Simulation summary

With r2SCAN, we obtain for K3PO4 (space group I-42m, no. 121) a unit cell volume of 277.4 Å³ and a number of atoms in the cell of 16.